First-principles data

Task: estimate the r2SCAN result for orthorhombic EuPtTe₅Ti in Cmc2₁.
Answer: density 7.46 g/cm^3, energy above the convex hull of competing phases 122 meV per atom, atomisation energy per atom 3.83 eV/atom and density of states at the Fermi level 0.43 per eV per atom